First-principles data

formula, symmetry, theory, remark, result
cubic Ag7Sn, "Fm-3m, #225", HSE12s, without LO-TO splitting, top optical phonon 156 cm⁻¹
monoclinic NaSm(SeO3)(SeO4), "P21/c, #14", r2SCAN, 4f levels left out, energy above hull 0.0 meV/atom; density 4.85 g/cm³
tetragonal SrLa2Cu2O6, "I4/mmm, #139", r2SCAN+U, -, field gradient Vzz (Sr) -6.42 ×10²¹ V/m²; field gradient's asymmetry (Sr) 0.00; quadrupole coupling size (Sr) 47.4 MHz; highest NQR line (Sr) 7.90 MHz; field gradient Vzz (La) -18.9 ×10²¹ V/m²; field gradient's asymmetry (La) 0.00
NaYTe2, R-3m, r2SCAN+rVV10, -, energy of formation -1.6 eV per atom